Calculated properties

A fluorine dopant on an oxygen site in Y7Bi3O10Cl10 (space group Pm) was studied in the study of a defect in HSE06 (on r2SCAN's structures), where its dopant donor level below the conduction-band bottom, by HSE06 equals 0.39 eV and its defect's deepest level by HSE06, from the nearer band edge equals 0.39 eV. Ta9W (space group P21/m) was studied in r²SCAN, where its states at Fermi level with spin-orbit coupling equals 1.12 per eV per atom and its cohesive energy with spin-orbit coupling equals 7.54 eV/atom. A dilute zirconium dopant on a titanium site in Ti4C3N (space group Pm-3m) was studied in r²SCAN (remark: with a chemical potential of -2.0 eV for the replaced atom), where its heat of solution from its element equals -1.48 eV. Within r²SCAN, Hg2OsF8 (space group P-1) is found to have a mean Bader basin volume (Hg) of 18.8 Å³, a mean Bader basin volume (Os) of 11.8 Å³ and a mean Bader basin volume (F) of 13.8 Å³. 1T-chromium diselenide was studied in PBEsol+DMFT at 600 K with a fixed double counting, where its magnetic ions' share of the states at the poorer edge of the gap by DMFT, taken as 0 if there is no gap or a wide band sets it equals 0.00 % and its mean lasting moment of the Cr atoms by DMFT equals 2.76 μB. Within Boltzmann equation in r2SCAN, Gd3AlO6 (space group Cmc2_1) is found to have a share of the lattice thermal conductivity that is tunnelling between modes at 300 K by the Boltzmann equation in r2SCAN of 8.00 % and a mean width of the phonons, as a share of their frequency, in r2SCAN at 300 K of 2.0 %. Within r²SCAN, Ba5Ca (space group P4/mmm) is found to have a density of 3.18 g/cm³. Sr4Au2N (space group I4/mmm) was studied in r²SCAN, where its plasma frequency equals 2.69 eV, its rms Fermi velocity equals 4.39 ×10⁵ m/s, its resistivity times mean free path equals 32.6 ×10⁻¹⁶ Ω m², its lowest plasma frequency equals 2.36 eV, its highest plasma frequency equals 2.84 eV and its resistivity times mean free path along best axis equals 31.3 ×10⁻¹⁶ Ω m².